{"compound": "BaN₂Si", "space_group": "Cmce", "method": "DFT-r2SCAN", "density ρ [g/cm3]": 5.27, "formation energy ΔE_cp relative to the most competing phases [meV per atom]": -133, "cohesive energy [eV per atom]": 5.44}
{"compound": "B2 LuZn", "space_group": "Pm3̄m", "method": "DFT-r2SCAN", "density ρ [g/cm3]": 9.63, "formation energy ΔE_cp relative to the most competing phases [meV per atom]": -66, "cohesive energy [eV per atom]": 3.28, "density of states at the Fermi energy [per eV per atom]": 0.626}
{"compound": "monticellite (CaMgSiO4)", "space_group": "Pnma", "method": "DFT-r2SCAN", "density ρ [g/cm3]": 3.06, "formation energy ΔE_cp relative to the most competing phases [meV per atom]": -14, "cohesive energy [eV per atom]": 6.05, "observed": "density = 3.046 g/cm³ (monticellite, 298 K)"}
{"compound": "CsNdTe4", "space_group": "P4/nbm", "method": "r2SCAN+rVV10", "density ρ [g/cm3]": 5.71, "formation energy ΔE_cp relative to the most competing phases [meV per atom]": 1}